## monoclinic PdSi2 in C2/m, No. 12
DFT-r2SCAN results
shortest interatomic distance involving Pd: 2.452 Å